DFT results

| compound | space group | method | result |
|---|---|---|---|
| BaSn₂S₅ | Pccn | r²SCAN | cell volume 833.0 Å³; number of atoms in the cell 32; volume per atom 26.03 Å³ |
| K₂AuI | I4₁/amd | r2SCAN+rVV10 | cell volume 632.5 Å³; number of formula units Z 4; volume per atom 39.53 Å³ |
| LuZn₃PAs₂ | P6̄m2 | PET-OMAD-S (machine-learned potential) | cell volume (7 atoms) 171.5 Å³; volume per atom 24.50 Å³ |
| Al2PSb | P3m1 | r²SCAN | cell volume 98.89 Å³; number of atoms in the cell 4; volume per atom 24.72 Å³ |
| Cu2O | Pn-3m | optB88-vdW | cell volume 79.59 Å³; number of atoms in the cell 6; volume per atom 13.27 Å³ |
| LaIrGa5 | P4/mmm | MACE-MPA-0 (machine-learned potential) | cell volume 140.6 Å³; number of atoms in the cell 7 |
| LiScS2 | I41/amd | GGA-PBE | cell volume 286.1 Å³; number of formula units Z 4 |
| hexagonal-diamond Ge | P63/mmc | GGA-PBEsol | cell volume 91.83 Å³; number of atoms in the cell 4; volume per atom 22.96 Å³ |
| Ba₂CuH₆ | I4/mmm | r²SCAN | cell volume 240.5 Å³; number of formula units Z 2 |
| NiAuIn₂ | P3̄m1 | r²SCAN | cell volume (Z = 1) 78.84 Å³ |
| LaCrAl₄ | Pmma | r²SCAN | cell volume 233.3 Å³; number of formula units Z 2; volume per atom 19.44 Å³ |
| TiNiGa | P-62m | r²SCAN | cell volume (9 atoms) 122.4 Å³; volume per atom 13.60 Å³ |
| Sr₅Bi₃O | I4/mcm | r²SCAN | cell volume 1214 Å³; number of formula units Z 4 |
| TiTaWAl | F4̄3m | PET-MAD-S 1.6 (machine-learned potential) | cell volume (16 atoms) 262.5 Å³ |
| HfVO₄ | P4̄2₁m | GGA-PBEsol | cell volume 133.6 Å³; number of formula units Z 2; volume per atom 11.13 Å³ |
| Ba3Sr3La2In8 | I4/mmm | HSEsol | cell volume (32 atoms) 1072 Å³; volume per atom 33.50 Å³ |
| YRhIn | Pnma | r²SCAN | cell volume (Z = 4) 253.4 Å³ |
| Au₃Ag | Cmmm | EAM (force field) | cell volume 135.2 Å³; number of atoms in the cell 8 |
| ScAu4Sn | P6/mmm | HSEsol | cell volume (Z = 1) 112.8 Å³; volume per atom 18.81 Å³ |
| HfZrS₄ | P1̄ | PBE+D3(BJ) | cell volume 130.4 Å³; number of formula units Z 1; volume per atom 21.73 Å³ |
| BaSi | Cmcm | GGA-PBEsol | cell volume (8 atoms) 243.7 Å³; volume per atom 30.46 Å³ |
| Zr6CN5 | P4/mmm | TM | cell volume 146.0 Å³; number of formula units Z 1 |
| Cs₄Co₃FeO₈ | Cm | r2SCAN+U | cell volume (Z = 2) 621.1 Å³; volume per atom 19.41 Å³ |
| GeAs | C2/m | r2SCANh | cell volume 404.8 Å³; number of atoms in the cell 16 |
| rhombohedral graphite (C) | R3̄m | DFT-LDA | cell volume (hexagonal axes, 6 atoms) 51.78 Å³ |
| Cu₂AlS₃ | Cm | r²SCAN | cell volume (Z = 2) 217.3 Å³; volume per atom 18.11 Å³ |
| NiAsTe | P3m1 | BEEF-vdW | cell volume 63.54 Å³; number of formula units Z 1; volume per atom 21.18 Å³ |
| VCuI₂F | P2/m | GGA-PBEsol | cell volume 112.1 Å³; number of atoms in the cell 5 |
| MgCu4Sn-type MgLuNi₄ | - | DFT-LDA | cell volume (24 atoms) 309.0 Å³ |
| Y₄Sb₃Se | Pmm2 | GGA-PBEsol | cell volume 225.6 Å³; number of atoms in the cell 8 |
| SnGeP₂ | I4̄2d | HSE | cell volume 360.5 Å³; number of atoms in the cell 16 |
| BaRuO3 | P21/m | r²SCAN | cell volume (20 atoms) 293.8 Å³ |